DFT results

We ran PBEsol+DMFT on AlMnTe (F-43m) (constrained to the MnRhTe lattice) and found that its maximum long-time d-shell magnetic moment in the paramagnetic phase is 3.113 μB and its largest instantaneous d-shell magnetic moment is 3.304 μB.
We ran r2SCAN meta-GGA on Zr3IrGa5 (P-62m) and found that its average QTAIM atomic volume of Zr is 15.2 Å³, its average QTAIM atomic volume of Ir is 22.6 Å³ and its average QTAIM atomic volume of Ga is 17.6 Å³.
When Sr2Ta2O7 (Fd-3m) is calculated with r2SCAN meta-GGA, the modulus of elasticity in shear is 105 GPa and the E is 260 GPa.
We ran r²SCAN+rVV10 on α-CaCl2·4H2O and found that its me* (DOS) is 0.44 m0, its CB effective density of states at room temperature is 7.4e+18 cm^-3, its spacing of the two lowest CBs is 1.35 eV, its hole mass is 4.0 m0, its hole density-of-states effective mass is 6.3 m0 and its effective density of states for holes at room temperature is 4e+20 cm^-3.
When Sc3Sn (Pm-3m) is calculated with vdW-DF-cx, the average DOS within approximately ±0.2 eV of the Fermi level is 2.004 states/eV per atom and the avg. Fermi velocity vF is 1.779 10⁵ m/s.
When TlRa2SbO6 (Fm-3m) is calculated with r2SCAN meta-GGA, the real part of the relative permittivity at 633 nm is 4.7 and the imaginary permittivity ε″ at 633 nm is 1.3.
We ran r2SCAN meta-GGA on O6TiWZn (P-31c) and found that its K/G is 2.43, its speed of sound (longitudinal) is 6.02 km s⁻¹, its transverse sound velocity is 3.10 km s⁻¹, its average sound velocity is 3.48 km s⁻¹, its Debye temperature θD is 467 K and its minimal lattice thermal conductivity (k_min) is 1.4 W m-1 K-1.
We ran r2SCAN meta-GGA on BaPt2Al (Pmmn) and found that its avg. Bader charge (Ba) is 1.31 e, its avg. Bader charge (Pt) is -1.62 e and its avg. Bader charge (Al) is 1.92 e.
When BaHfZnAs3 (P21/m) is calculated with r²SCAN+rVV10, the wavelength of the dip in R(λ) is 480 nm and the reflectivity at the dip is 31 %.
When CrIr3Na4S8 (R-3m) is calculated with r2SCAN meta-GGA, the hole effective mass mh* in the (001) plane is 1.7 m0 and the hole effective mass along [001] is 1.4 m0.
When CrB-type YGe (Cmcm) (+3.6% shear strain between [010] and [100]) is calculated with SevenNet-0 (machine-learned potential), the lowest zone-center optical phonon frequency (negative if imaginary) is 72.32 cm-1.
We ran r2SCAN meta-GGA on the Ta 4f core level of Ta2Te3 (C2/m) (reference: tantalum, in space group 229) and found that its EB referred to the Fermi level is 22.65 eV, its BE shift is 1.05 eV, its ΔBE (initial-state contribution) is 1.09 eV and its final-state screening contribution to the chemical shift is -0.04 eV.
When Gd2Al (Pnma) is calculated with r2SCAN meta-GGA, the principal component of the electric field gradient at the aluminum site is 0.45 ×10²¹ V/m², the aluminum electric field gradient (EFG) asymmetry parameter is 0.64, the unsigned quadrupole coupling constant (QCC) of Al is 1.58 MHz and the max. NQR freq. (Al) is 0.444 MHz.
We ran r2SCAN meta-GGA on RhAs2 (P21/c) and found that its lattice thermal conductivity along the most conductive direction at room temperature (BTE, r2SCAN) is 30.57 W m-1 K-1.
When C2H4CuN8O2 (P-1) is calculated with r²SCAN+rVV10, the formation enthalpy is -0.14 eV atom⁻¹.
We ran r2SCAN meta-GGA on the (13-3) surface of AgMgGaTe3 (Cc) and found that its surface energy γ is 0.30 J m-2.
When O2Si (I4/m) is calculated with HSE06 hybrid DFT, the formation enthalpy is -2.71 eV atom⁻¹. In the lab, O2Si (cristobalite) shows a formation enthalpy of -909.5 kJ/mol (298 K).
When GaZr on amorphous HfO2 is calculated with r2SCAN meta-GGA (remark: a learned potential made the glass; this method failed a lab check: effective work function on HfO₂), the metal gate effective work function is 3.614 eV.
When Ni17S18 (R-3m) is calculated with r2SCAN meta-GGA, the elastic modulus c11 is 181 GPa, the elastic modulus c12 is 81.0 GPa, the elastic modulus c13 is 74.2 GPa, the elastic modulus c33 is 158 GPa, the elastic modulus c44 is 30.5 GPa and the elastic modulus c14 is 0.4 GPa.
When AlCrIr2 (P4/mmm) is calculated with r2SCAN meta-GGA, the shortest Ir–Al distance is 2.58 Å and the shortest Ir–Cr distance is 2.66 Å.
We ran r²SCAN+rVV10 on non-crystalline B44Si34C22 (mass density 2.098 g cm⁻³) (remark: a learned potential made the glass; the alloy has partly unmixed) and found that its harmonic lattice specific heat CV at 100 K is 0.239 J g⁻¹ K⁻¹, its harmonic lattice specific heat CV at 150 K is 0.446 J g⁻¹ K⁻¹, its harmonic lattice specific heat CV at 200 K is 0.632 J g⁻¹ K⁻¹, its harmonic lattice specific heat CV at 250 K is 0.787 J g⁻¹ K⁻¹, its harmonic lattice specific heat CV at room temperature is 0.911 J g⁻¹ K⁻¹ and its harmonic lattice specific heat CV at 400 K is 1.09 J g⁻¹ K⁻¹.
We ran vdW-DF-cx on H2Hg2O3 (P-3m1) (constrained to the H2Cd2O3 lattice) and found that its average DOS within approximately ±0.2 eV of the Fermi level is 0.232 states/eV per atom.
We ran HSE06 hybrid DFT on a substitutional La impurity at the Ca site in Ca3InP3 (Pnma) (4c site (0.07, 0.25, 0.1)) and found that its (1+/0) level relative to the valence band maximum is 1.66 eV and its donor ionization energy (1+/0) is 0.01 eV.
When non-crystalline Si0.87B0.13O1.222N0.475 is calculated with r²SCAN with HSE06's shift (remark: a learned potential made the glass), the calculated Tauc bandgap Eg is 5.458 eV and the refractive index n at λ = 633 nm is 1.607.